Simulation summary

Crystal  Space group  System  Method  Result
ClIZr  C2/m  isolated sheet, 2L  HSE06+D3  cleavage energy 0.21 J/m2
Al$_{2}$KNaSi$_{2}$  P4mm  -  DFT-r2SCAN  volume 23.3 Å³/atom